Simulation summary

We ran EAM (force field) on orthorhombic Fe5Co2Ni (space group No. 35) and found that its unit cell volume is 184.2 Å³ and its number of atoms in the cell is 16.